{"formula": "SnSi4C5", "sg": "Imm2", "xc": "HSE06 hybrid DFT", "unit-cell volume (20 atoms) [Å³]": 224.7}
{"formula": "HfTiZr8In2", "sg": "C2/m", "xc": "r2SCAN+SOC", "unit-cell volume [Å³]": 533.1, "number of atoms in the cell": 24, "volume per atom [Å³]": 22.21}